Q: What does r²SCAN+rVV10 give for rhombohedral Y<sub>8</sub>AsP<sub>3</sub>Te<sub>3</sub> (R-3m, #166)?
A: The field gradient Vzz (As) is 0.51 ×10²¹ V/m², the field gradient's asymmetry (As) is 0.00, the quadrupole coupling size (As) is 3.87 MHz, the highest NQR line (As) is 1.94 MHz, the field gradient Vzz (P) is 0.58 ×10²¹ V/m² and the field gradient's asymmetry (P) is 0.06.